Zr₅Sn₃Ge (space group P6₃/mcm) was studied in r2SCAN meta-GGA, where its energy above the hull (EAH) equals 0.0 meV per atom, its cohesive energy of the solid equals 5.46 eV atom⁻¹, its density of states at the Fermi level equals 0.50 per eV per atom, its band-structure Sommerfeld coefficient γ_band equals 10.62 mJ/(mol K²), its calculated density equals 7.60 g/cm3 and its formation enthalpy with spin-orbit coupling equals -0.778 eV atom⁻¹.

Within r2SCAN meta-GGA, La₃Y₄S₈ (space group C2/m) is found to have an energy above the hull (EAH) of 41 meV per atom, a cohesive energy of the solid of 5.82 eV atom⁻¹, a density of states at the Fermi level of 0.35 per eV per atom, a band-structure Sommerfeld coefficient γ_band of 12.6 mJ/(mol K²) and a calculated density of 4.62 g/cm3.

VPd9Sn2 (space group P4/mmm) was studied in r2SCAN meta-GGA, where its energy above the hull (EAH) equals 3 meV per atom, its cohesive energy of the solid equals 4.43 eV atom⁻¹, its density of states at the Fermi level equals 0.29 per eV per atom, its band-structure Sommerfeld coefficient γ_band equals 8.3 mJ/(mol K²), its calculated density equals 11.1 g/cm3 and its formation enthalpy with spin-orbit coupling equals -0.419 eV atom⁻¹.

Within r2SCAN meta-GGA, K2PdF8 (space group C2/m) is found to have an energy above the hull (EAH) of 99 meV per atom, a cohesive energy of the solid of 2.99 eV atom⁻¹, a density of states at the Fermi level of 0.80 per eV per atom, a band-structure Sommerfeld coefficient γ_band of 20.8 mJ/(mol K²) and a calculated density of 2.88 g/cm3.

Li₂MgPd₄Al (space group R-3m) was studied in r2SCAN meta-GGA, where its energy above the hull (EAH) equals 0.0 meV per atom, its cohesive energy of the solid equals 3.82 eV atom⁻¹, its density of states at the Fermi level equals 0.30 per eV per atom, its band-structure Sommerfeld coefficient γ_band equals 5.68 mJ/(mol K²) and its calculated density equals 7.36 g/cm3.

Na₂PuHf₂Se₆ (space group C2/m) was studied in r2SCAN+rVV10, where its energy above the hull (EAH) equals 37 meV per atom, its cohesive energy of the solid equals 4.82 eV atom⁻¹, its density of states at the Fermi level equals 0.35 per eV per atom, its band-structure Sommerfeld coefficient γ_band equals 9.0 mJ/(mol K²), its calculated density equals 6.68 g/cm3 and its formation enthalpy with spin-orbit coupling equals -1.573 eV atom⁻¹.

Bi₇Sb₃ (space group R3m) was studied in r2SCAN+rVV10, where its energy above the hull (EAH) equals 12 meV per atom, its cohesive energy of the solid equals 2.62 eV atom⁻¹, its density of states at the Fermi level equals 0.09 per eV per atom, its band-structure Sommerfeld coefficient γ_band equals 2.1 mJ/(mol K²), its calculated density equals 8.88 g/cm3 and its formation enthalpy with spin-orbit coupling equals 0.021 eV atom⁻¹.

Within r2SCAN meta-GGA, La₃ZnGa₃ (space group C2/m) is found to have an energy above the hull (EAH) of 15 meV per atom, a cohesive energy of the solid of 3.76 eV atom⁻¹, a density of states at the Fermi level of 0.57 per eV per atom, a band-structure Sommerfeld coefficient γ_band of 9.38 mJ/(mol K²) and a calculated density of 6.40 g/cm3.

Within r2SCAN meta-GGA, SrCaPt₂Zn₂ (space group P-3m1) is found to have an energy above the hull (EAH) of 26 meV per atom, a cohesive energy of the solid of 3.82 eV atom⁻¹, a density of states at the Fermi level of 0.35 per eV per atom, a band-structure Sommerfeld coefficient γ_band of 4.98 mJ/(mol K²), a calculated density of 8.16 g/cm3 and a formation enthalpy with spin-orbit coupling of -0.759 eV atom⁻¹.

Within r2SCAN meta-GGA, Zr₃RhAu₂Al₃ (space group P-62m) is found to have an energy above the hull (EAH) of 0.0 meV per atom, a cohesive energy of the solid of 5.29 eV atom⁻¹, a density of states at the Fermi level of 0.44 per eV per atom, a band-structure Sommerfeld coefficient γ_band of 9.45 mJ/(mol K²), a calculated density of 8.69 g/cm3 and a formation enthalpy with spin-orbit coupling of -0.859 eV atom⁻¹.

Within r2SCAN meta-GGA, Rb₂BaLaF₈ (space group I-4m2) is found to have an energy above the hull (EAH) of 80 meV per atom, a cohesive energy of the solid of 4.69 eV atom⁻¹, a density of states at the Fermi level of 1.09 per eV per atom, a band-structure Sommerfeld coefficient γ_band of 30.8 mJ/(mol K²) and a calculated density of 4.16 g/cm3.

MnAu₅ (space group Cmmm) was studied in r2SCAN meta-GGA, where its energy above the hull (EAH) equals 16 meV per atom, its cohesive energy of the solid equals 3.54 eV atom⁻¹, its density of states at the Fermi level equals 0.33 per eV per atom, its band-structure Sommerfeld coefficient γ_band equals 4.68 mJ/(mol K²), its calculated density equals 16.72 g/cm3 and its formation enthalpy with spin-orbit coupling equals -0.157 eV atom⁻¹.

Within r2SCAN meta-GGA, ordered Zn₇Ga₀.₅Al₀.₅ (space group P4/mmm) is found to have an energy above the hull (EAH) of 43 meV per atom, a cohesive energy of the solid of 1.65 eV atom⁻¹, a density of states at the Fermi level of 0.31 per eV per atom, a band-structure Sommerfeld coefficient γ_band of 5.76 mJ/(mol K²) and a calculated density of 7.16 g/cm3.

Within r2SCAN meta-GGA, Sc₃PS₂ (space group P-3m1) is found to have an energy above the hull (EAH) of 14 meV per atom, a cohesive energy of the solid of 5.57 eV atom⁻¹, a density of states at the Fermi level of 0.44 per eV per atom, a band-structure Sommerfeld coefficient γ_band of 6.24 mJ/(mol K²) and a calculated density of 3.52 g/cm3.

Within r2SCAN meta-GGA, VCr₃Rh₄ (space group I4/mmm) is found to have an energy above the hull (EAH) of 38 meV per atom, a cohesive energy of the solid of 4.82 eV atom⁻¹, a density of states at the Fermi level of 0.84 per eV per atom, a band-structure Sommerfeld coefficient γ_band of 15.76 mJ/(mol K²) and a calculated density of 9.44 g/cm3.

YbPdGa (space group Pnma) was studied in r2SCAN meta-GGA, where its energy above the hull (EAH) equals 0.0 meV per atom, its cohesive energy of the solid equals 3.86 eV atom⁻¹, its density of states at the Fermi level equals 0.94 per eV per atom, its band-structure Sommerfeld coefficient γ_band equals 6.66 mJ/(mol K²), its calculated density equals 9.97 g/cm3 and its formation enthalpy with spin-orbit coupling equals -0.886 eV atom⁻¹.